DFT results

Task: estimate the DFT-r2SCAN result for beta-AgGaO2.
Answer: specific heat capacity at constant volume cV (T = 298 K) 0.384 kJ/(kg K)

Task: estimate the DFT-r2SCAN result for MgCoGa4 in Pmma.
Answer: cell volume per atom 16 Å³/atom